{"formula": "ZnAl2Te4", "sg": "I-4", "xc": "HSE", "total spin moment [μB/formula unit]": 0.00}
{"formula": "B2 CdSr", "xc": "r²SCAN", "total spin moment [μB/formula unit]": 0.00}
{"formula": "tetragonal ZnMnY2C", "sg": "P4/mmm", "xc": "HSEsol", "remark": "other calculations of this phase find no net moment", "total spin moment [μB/formula unit]": 3.41}
{"formula": "monoclinic BiCs20As3S16F8", "sg": "Cm", "xc": "HSEsol", "total spin moment [μB/formula unit]": 0.00}
{"formula": "rhombohedral SnCoCl6", "sg": "R-3", "xc": "N12", "remark": "another spin order may be lower", "total spin moment [μB/formula unit]": 3.00}
{"formula": "monoclinic Al5SbSi2Te4", "sg": "C2/m", "xc": "r²SCAN+D4", "total spin moment [μB/formula unit]": 0.00}
{"formula": "monoclinic MnSc3Si3", "sg": "C2/m", "xc": "GGA-PBE", "total spin moment [μB/formula unit]": 0.00}
{"formula": "orthorhombic Ga2MgGeN4", "sg": "Pmn21", "xc": "r²SCAN", "total spin moment [μB/formula unit]": 0.00}
{"formula": "L21 GaTaCo2", "xc": "r²SCAN", "total spin moment [μB/formula unit]": 2.0}
{"formula": "orthorhombic Ga3Zn2Cu3S8", "sg": "P222", "xc": "r²SCAN", "total spin moment [μB/formula unit]": 0.00}
{"formula": "orthorhombic Ti3KO5N", "sg": "Cmcm", "xc": "r²SCAN+rVV10", "total spin moment [μB/formula unit]": 0.00}
{"formula": "tetragonal Fe2BaSe4", "sg": "I4/m", "xc": "r²SCAN", "total spin moment [μB/formula unit]": 0.00}
{"formula": "cubic Zn12CaLi", "sg": "Fm-3c", "xc": "DFT-LDA", "total spin moment [μB/formula unit]": 0.00}
{"formula": "monoclinic NpRbCs2Br6", "sg": "P21/c", "xc": "r²SCAN+rVV10", "total spin moment [μB/formula unit]": 4.0}
{"formula": "hexagonal GaBiY2O5", "sg": "P-6m2", "xc": "r²SCAN", "total spin moment [μB/formula unit]": 0.00}
{"formula": "orthorhombic Co4MnPr", "sg": "Cmmm", "xc": "r²SCAN", "remark": "4f moments left out", "total spin moment [μB/formula unit]": 9.89}